Calculated properties

With DFT (r2SCAN), we obtain for Ti2Cu2WRu3 (space group P4mm, no. 99) (on the lattice of Ta2Ti2WRu3) (remark: doubtful) a c12 of 32.46 GPa.